Simulation summary

Within r2SCAN shifted to the HSE06 gap, potassium scandium double molybdate in P-3m1, trigonal is found to have a refractive index at long wavelengths of 1.85, an electronic permittivity of 3.44, a refractive index at 589 nm of 1.90, a birefringence at long wavelengths of 0.037, a birefringence at 589 nm of 0.038 and a Abbe number of 28.